DFT results

At the r2SCAN level, Zn₈Ti₁₂N₉ (space group P3̄, #147) shows a total spin moment of 0.00 μB per formula unit. According to AM05, Bi2FeAlO6 (space group P4/mmm) (remark: another spin order may be lower) has a total spin moment of 1.70 μB per formula unit. According to r2SCAN, Na₄In₂H (space group Cmmm, #65) has a total spin moment of 0.00 μB per formula unit. According to r2SCAN+rVV10, Nd(OH)₃·H₂O (space group P2₁/m, #11) (remark: 4f moments left out) has a total spin moment of 0.00 μB per formula unit. According to HSE06, SrV₄O₉ (space group P4/n, #85) has a total spin moment of 0.00 μB per formula unit. According to PBE+rVV10L, Y₃FeCu (space group P6₃/m, #176) has a total spin moment of 0.15 μB per formula unit. At the PBEsol level, Ta₃Fe₂ (space group I4/mmm, #139) (remark: another spin order may be lower) shows a total spin moment of 3.10 μB per formula unit. According to r2SCAN+rVV10, InNb6S8 (space group P-3) has a total spin moment of 0.00 μB per formula unit. At the r2SCAN level, Ni₂SnTe (space group P6̄m2, #187) shows a total spin moment of 0.00 μB per formula unit. At the HSE06 level, Y₂HfO₅ (space group Cmcm, #63) shows a total spin moment of 0.00 μB per formula unit. At the HSE06 level, Fe₆AlGe (space group P4/mmm, #123) (remark: doubtful: it relaxed to a cell whose proportions differ from the given one's by over 8%) shows a total spin moment of 17.43 μB per formula unit. According to r2SCAN, MnPtAs (space group P4₂/mmc, #131) (remark: another spin order may be lower) has a total spin moment of 4.64 μB per formula unit. At the r2SCAN+rVV10 level, CsLiUP₂S₈ (space group R3̄c, #167) shows a total spin moment of 0.00 μB per formula unit. According to r2SCAN, NdCu₄Hg (space group F4̄3m, #216) (remark: 4f moments left out) has a total spin moment of 0.00 μB per formula unit. At the r2SCAN level, HgZn₂Se₂I₂ (space group Fmm2, #42) shows a total spin moment of 0.00 μB per formula unit. According to r2SCAN, KHClF (space group Ima2, #46) has a total spin moment of 0.00 μB per formula unit. At the r2SCAN level, Li₂Ti₃O₆ (space group I4₁/amd, #141) shows a total spin moment of 0.00 μB per formula unit. At the r2SCAN+rVV10 level, Cs2NiI6 (space group I4/mmm) shows a total spin moment of 0.00 μB per formula unit. At the r2SCAN level, LaTi2In3 (space group P4/mmm) (remark: another spin order may be lower) shows a total spin moment of 1.88 μB per formula unit. According to r2SCAN, ferroelectric LiNbO3 (space group R3c) has a total spin moment of 0.00 μB per formula unit. According to r2SCAN+U, K2Ni2O3 (space group P21/c) has a total spin moment of 0.00 μB per formula unit. At the r2SCAN level, LiSi₅BO₁₂ (space group P1, #1) shows a total spin moment of 0.00 μB per formula unit. According to r2SCAN+U, ZrV3O9 (space group Cc) (remark: the magnetic order is undecided) has a total spin moment of 1.00 μB per formula unit. At the r2SCAN-L level, RuSeF (space group P3m1, #156) (remark: another spin order may be lower) shows a total spin moment of 1.00 μB per formula unit.